First-principles data

Calculations on Mg at the Sc position in zircon-type ScVO4 with DD-RSH-CAM yield a (−/+) transition level above the valence band of 1.83 eV and a (−/+) transition level below the conduction band of 3.80 eV.
Calculations on a vacant O site in NASICON-type RbZr2(PO4)3 (36f site, fractional coordinates 0.03, 0.2, 0.9) with DD-RSH-CAM yield a (0/2+) transition level above the valence band of 4.82 eV, a (0/2+) transition level below the conduction band of 4.13 eV, a (−/0) acceptor level above the valence band of 7.31 eV, a (−/0) acceptor level below the conduction band of 1.64 eV, a (2−/−) double acceptor level above the valence band of 8.56 eV and a (2−/−) double acceptor level below the conduction band of 0.39 eV.
Calculations on Ni vacancy in O1-NiO2 (P-3m1) with HSE06 hybrid DFT yield a (0/+) donor level above the valence band of 1.32 eV, a (0/+) donor level below the conduction band of 1.17 eV, a (−/0) acceptor level above the valence band of 1.90 eV and a (−/0) acceptor level below the conduction band of 0.59 eV.
Calculations on a Zn-on-W antisite in wurtzite-derived Zn3WN4 with DD-RSH-CAM yield a (4−/3−) transition level above the valence band of 3.17 eV and a (4−/3−) transition level below the conduction band of 1.04 eV.
With PBE0, we obtain for C at the Al position next to Si at the Al position in α-Al2O3 (R-3c, rhombohedral) (remark: C_Al–Si_Al(-2) has rearranged away from the named sites; the host may rearrange around C_Al–Si_Al(-2); C_Al–Si_Al(-3) has rearranged away from the named sites; the host may rearrange around C_Al–Si_Al(-3)) a (3−/2−) triple acceptor level above the valence band of 6.38 eV.
With HSE06 hybrid DFT, we obtain for C at the P position in Ca6Bi2AsP (P2_1/c, monoclinic) (remark: further charges may be stable) a (−/0) acceptor level above the valence band of 0.61 eV and a (−/0) acceptor level below the conduction band of 0.76 eV.
Calculations on a vacant In site in Ag2InGaTe4 (I-4, tetragonal) with r²SCAN+rVV10 with HSE06 band edges (remark: further charges may be stable) yield a (−/0) acceptor level above the valence band of 0.18 eV, a (−/0) acceptor level below the conduction band of 0.95 eV, a (2−/−) double acceptor level above the valence band of 0.49 eV, a (2−/−) double acceptor level below the conduction band of 0.64 eV, a (3−/2−) triple acceptor level above the valence band of 0.63 eV and a (3−/2−) triple acceptor level below the conduction band of 0.50 eV.
Calculations on In on Cu's site in CuIn3P2Te2 (P-4m2) with HSE06 hybrid DFT (remark: further charges may be stable) yield a (+/2+) double donor level above the valence band of 0.77 eV, a (+/2+) double donor level below the conduction band of 0.03 eV, a (0/+) donor level above the valence band of 0.80 eV and a (0/+) donor level below the conduction band of 0.00 eV.
Calculations on O vacancy in BaZn2O3 (Immm) (site 4j at 0.5 0 0.21) with HSE06 hybrid DFT (remark: further charges may be stable) yield a (0/2+) transition level above the valence band of 2.39 eV and a (0/2+) transition level below the conduction band of 0.76 eV.
Calculations on a vacant S site in Ge4Se3S (P-1, triclinic) with DD-RSH-CAM yield a (0/2+) transition level above the valence band of 0.52 eV, a (0/2+) transition level below the conduction band of 0.93 eV, a (−/0) acceptor level above the valence band of 0.91 eV, a (−/0) acceptor level below the conduction band of 0.54 eV, a (2−/−) double acceptor level above the valence band of 0.98 eV and a (2−/−) double acceptor level below the conduction band of 0.47 eV.
Calculations on Sn on Sb's site in GeSb2Te4 (R3m) (site 3a at 0 0 0.57) with DD-RSH-CAM yield a (−/0) acceptor level above the valence band of 0.00 eV and a (−/0) acceptor level below the conduction band of 0.34 eV.
With r²SCAN with HSE06 band edges, we obtain for H at an interstitial site in BiRuSe (P2_1/c, monoclinic) a (0/+) donor level above the valence band of 0.94 eV and a (0/+) donor level below the conduction band of 0.01 eV.